Simulation summary

Crystal, Symmetry, Case, Method, Remark, Result
orthorhombic NpBr2Cl2, "Cmmm, no. 65", -, r2SCAN+rVV10, -, magnetic moment 0.00 μB per atom
AlSb, F-43m, "+2% uniaxial strain along [110], other dimensions held", GGA-PBEsol, -, "strain energy 3.433 meV atom⁻¹; uniaxial stress (+ tensile, − compressive) 1.871 GPa"
triclinic C15H16AgN3O3S, "P-1, no. 2", -, r2SCAN+rVV10 shifted to the HSE06 gap, -, direct-transition absorption onset at α = 1 × 10⁴ cm⁻¹ 3.73 eV; computed absorption onset energy minus bandgap 0.03 eV; direct-transition absorption onset at α = 10 × 10⁴ cm⁻¹ 3.82 eV; direct contribution to the absorption coefficient at 589 nm 0.00 per μm; maximum theoretical PV efficiency for a 0.5-micrometer-thick absorber (direct absorption only) 0.5 %
monoclinic Mg2Rh3Ga2, "C2/m, no. 12", -, r2SCAN meta-GGA, -, dNN(Rh–Ga) 2.47 Å; dNN(Mg–Rh) 2.66 Å
orthorhombic MnNiAs, "Pnma, no. 62", -, r2SCAN meta-GGA, -, theoretical density 7.53 g cm⁻³; formation energy ΔEcp relative to the most competing phases 15 meV atom⁻¹; E_coh 3.98 eV per atom; DOS at the Fermi level 0.24 per eV per atom
monoclinic Mg2VO3(PO4), "Cm, no. 8", -, r2SCAN meta-GGA, -, conduction-band effective mass 11.00 mₑ
monoclinic PtCu4Si, "C2/m, no. 12", -, r2SCAN meta-GGA, -, elastic constant C44 88.6 GPa; elastic constant C55 59.0 GPa; elastic constant C66 55.9 GPa; elastic constant C15 17.0 GPa; elastic constant C25 16.3 GPa; elastic constant C35 -59.2 GPa
cubic Ba4HfSb4, "P-43n, no. 218", -, r2SCAN+rVV10, -, volume per atom 41.4 Å3/atom
triclinic C4H6AgN3O3S, "P-1, no. 2", electrons, HSE06 + SOC, -, Seebeck coefficient S at T = 300 K and doping concentration 1e+18 cm⁻³ -592 μV K⁻¹; Seebeck coefficient S at T = 300 K and doping concentration 1e+19 cm⁻³ -394 μV K⁻¹; Seebeck coefficient S at T = 300 K and doping concentration 1e+20 cm⁻³ -203 μV K⁻¹; Seebeck coefficient S at T = 300 K and doping concentration 1e+21 cm⁻³ -47 μV K⁻¹
film of Ba(110) on HfO2(110) (polar orthorhombic hafnia type), -, -, r2SCAN+rVV10, -, interfacial distance 2.10 Å
monoclinic C2H6N4Se2, "P2_1/c, no. 14", at p = 4.5 GPa, BEEF-vdW, -, harmonic mean of the directional hole effective masses 1.515 mₑ
triclinic Hg3Bi4Sb2, "P-1, no. 2", -, r2SCAN+rVV10, -, shear modulus 10.3 GPa; E 27.3 GPa; Poisson's ratio 0.32; theoretical density 10.1 g cm⁻³; K 24.7 GPa; universal anisotropy factor AU 5.3
monoclinic Ag2Cu2F7, "Cm, no. 8", -, r2SCAN+U, -, volume per atom 13.7 Å3/atom
LaPd2Cu, Pnma, -, r2SCAN meta-GGA, -, resistivity–mean free path product along the worst axis 35.4 ×10⁻¹⁶ Ω m²
orthorhombic CoGaGe2, "Cmcm, no. 63", -, r2SCAN+rVV10, -, work of adhesion to a (0001) sapphire substrate from r2SCAN with rVV10 dispersion 0.84 J/m²; DFT (r2SCAN+rVV10) interface energy on (0001) sapphire 2.14 J/m²; wetting ratio on sapphire(0001) (r2SCAN+rVV10) 0.49
orthorhombic Cr5Rh6Pt, "Immm, no. 71", -, r2SCAN meta-GGA, -, volume per atom 13.7 Å3/atom
trigonal BaMgAu2Al2, "P-3m1, no. 164", -, r2SCAN meta-GGA, "metallic, and in good metals electrons carry most of the heat", electronic contribution to the thermal conductivity at 300 K (Wiedemann–Franz law) 52 W/m·K; B/G ratio 1.96; longitudinal wave speed cL 3.88 km/s; shear sound velocity 2.14 km/s; mean sound velocity vm 2.38 km/s; θ_Debye 249 K; κ_min 0.56 W/m·K
Sb_Si substitutional impurity at the MoSi2(001)∥Si(110) interface, -, 1.59 × 10¹⁴ atoms per square centimeter, HSE06 hybrid DFT, an idealized interface; the same calculation in r2SCAN failed its lab check, "electron Schottky barrier height shift, doped minus undoped -0.18 eV"
monoclinic InGa2AlSb2As2, "Cm, no. 8", -2% axial strain in the [001] direction, HSE06 hybrid DFT, without LO-TO splitting, highest Γ-point phonon frequency 348 cm-1
Ho2Au2In, P4/mbm, -, r2SCAN meta-GGA, -, superconducting transition temperature for μ* = 0.10 without 4f moments 1.2 K; superconducting transition temperature for μ* = 0.16 without 4f moments 0.41 K
AlSiP, P3m1, "Ge on P's site, site 1c at 2/3 1/3 0.42", r2SCAN with HSE06 band edges, -, E(0/−1) - E_VBM 0.56 eV; E_CBM - E(0/−1) 1.09 eV
orthorhombic HfTa2P, "Cmcm, no. 63", -, r2SCAN meta-GGA, -, interband ε2 at 0.5 eV 33; interband ε2 at 0.75 eV 34; interband ε2 at 1 eV 31; interband ε2 at 1.25 eV 29; interband ε2 at 1.5 eV 27; interband ε2 at 2 eV 22
orthorhombic Mg5VRh6, "Cmmm, no. 65", -, r2SCAN meta-GGA, -, volume per atom 14.5 Å3/atom
MgPd6As4, P-6m2, -, r2SCAN meta-GGA, "metallic, and in good metals electrons carry most of the heat", B/G ratio 8.95; longitudinal wave speed cL 4.22 km/s; shear sound velocity 1.31 km/s; mean sound velocity vm 1.50 km/s; θ_Debye 175 K; κ_min 0.59 W/m·K
TiTe3, P-1, -, rVV10, -, volume per atom 28.4 Å3/atom
C18H14Cl4CuN4O10, P-1, -, r2SCAN+rVV10, -, electric field gradient (EFG) Vzz at copper nuclei -18.9 ×10²¹ V/m²; EFG asymmetry (Cu) 0.53; absolute value of the nuclear quadrupole coupling constant of copper 101 MHz; maximum copper nuclear quadrupole resonance (NQR) frequency 52.6 MHz
triclinic FeTi4(PO4)6, "P-1, no. 2", -, r2SCAN+U, -, elastic constant C45 -5.0 GPa; elastic constant C46 -5.0 GPa; elastic constant C56 -4.2 GPa
Al3Hf on Al2O3, -, -, r2SCAN with HSE06 band edges, a learned potential made the glass; doubtful, Schottky barrier height for holes 4.73 eV
tetragonal CuAlSiSe4, "I-4, no. 82", -, r2SCAN meta-GGA, -, number of 3d electrons per copper atom in filled states 9.8; band center ε_3d − E_VBM of occupied Cu states -1.17 eV; number of 3p electrons per aluminum atom in filled states 1.7; number of 3p electrons per silicon atom in filled states 2.3; number of 4p electrons per selenium atom in filled states 4.6; band center ε_4p − E_VBM of occupied Se states -3.07 eV
orthorhombic (NH4)2S2O5, "Pnma, no. 62", -, r2SCAN+rVV10, -, energy above the ground-state hull 77 meV atom⁻¹; E_coh 3.71 eV per atom; theoretical density 1.93 g cm⁻³
cubic Ba2CdUO6, "Fm-3m, no. 225", -, r2SCAN meta-GGA, -, formation enthalpy -2.95 eV per atom
CuBr(110) [F-43m]/Ga2AsP(100) [P-4m2] [zincblende (110)] heterostructure, -, -, r2SCAN+rVV10 with dielectric-dependent hybrid r2SCAN band edges, not checked against measurements, valence-band offset (CuBr minus Ga2AsP) -0.68 eV; conduction-band offset (CuBr minus Ga2AsP) 0.15 eV